Computed values

Within HSE06, IrNi (I4$_{1}$/amd, no. 141) is found to have a cell volume (8 atoms) of 97.83 Å³ and a volume per atom of 12.23 Å³.

Within r2SCAN+U, Tl2CoFeO6 (R3) is found to have a cell volume (hexagonal axes) of 332.4 Å³ and a number of atoms in the cell of 30.

OsRh$_{3}$ (P4/mmm, no. 123) was studied in PBE, where its cell volume equals 56.40 Å³ and its number of atoms in the cell equals 4.

Within r2SCAN, Al$_{2}$Ge$_{2}$Mg$_{2}$O$_{9}$ (P$\bar{3}$c1, no. 165) is found to have a cell volume of 279.9 Å³ and a number of formula units Z of 2.

Within PET-OMat-S (machine-learned potential), cubic Nb$_{3}$Sn is found to have a cell volume (8 atoms) of 151.4 Å³.

Within PBE, TaSi4C5 (R3m) is found to have a cell volume (hexagonal axes) of 337.8 Å³ and a number of formula units Z of 3.

Within PBEsol, Nb$_{5}$Pd (Cmmm, no. 65) is found to have a cell volume (12 atoms) of 203.7 Å³.

AlO$_{4}$Ru (P2$_{1}$/c, no. 14) was studied in r2SCAN, where its cell volume equals 118.2 Å³ and its number of formula units Z equals 2.

Within SCAN, Al$_{2}$AsGa$_{2}$P$_{2}$Sb (Pmm2, no. 25) is found to have a cell volume of 183.1 Å³ and a number of formula units Z of 1.

BaGaMg (P4/nmm, no. 129) was studied in r2SCAN, where its cell volume (Z = 2) equals 183.9 Å³.

C$_{3}$Si (P3m1, no. 156) was studied in PBE, where its cell volume (Z = 1) equals 32.75 Å³.

O$_{6}$Pd$_{2}$Ti (P4$_{2}$/mnm, no. 136) was studied in r2SCANh, where its cell volume (Z = 2) equals 187.6 Å³.

Within MACE-MPA-0 (machine-learned potential), O$_{2}$Y (C2/m, no. 12) is found to have a cell volume (Z = 4) of 159.2 Å³.

Within PBEsol, PbTiO3 (Amm2) is found to have a cell volume (10 atoms) of 123.5 Å³.

Within r2SCAN+rVV10, Cs$_{3}$F$_{7}$Sr$_{2}$ (I4/mmm, no. 139) is found to have a cell volume of 538.6 Å³ and a number of atoms in the cell of 24.

Within PET-OMAD-S (machine-learned potential), ZnInGaS4 (I-4) is found to have a cell volume of 305.8 Å³ and a number of formula units Z of 2.

In$_{2}$Rh$_{3}$Ti (Cmmm, no. 65) was studied in r2SCAN, where its cell volume (Z = 2) equals 190.4 Å³.

Within r2SCAN+U, Cl$_{7}$Pu$_{2}$Rb (Cmmm, no. 65) is found to have a cell volume (20 atoms) of 662.4 Å³ and a volume per atom of 33.12 Å³.

Within PBEsol, Ag$_{2}$Au$_{2}$Sr (I4/mmm, no. 139) is found to have a cell volume (Z = 2) of 218.2 Å³.

KScTe$_{2}$ (R$\bar{3}$m, no. 166) was studied in LDA, where its cell volume (hexagonal axes, 12 atoms) equals 357.6 Å³.

Within PBE, CrMnTi (Amm2, no. 38) is found to have a cell volume of 313.0 Å³ and a number of atoms in the cell of 24.

Within r2SCAN, Al$_{5}$Ga$_{2}$V$_{3}$Zn$_{2}$ (P4/mmm, no. 123) is found to have a cell volume (Z = 1) of 170.0 Å³.

cubic EuF$_{2}$ was studied in r2SCAN+rVV10, where its cell volume equals 192.6 Å³ and its number of formula units Z equals 4.

Within HSE06, HfTiAg (P4/nmm) is found to have a cell volume (Z = 2) of 113.0 Å³.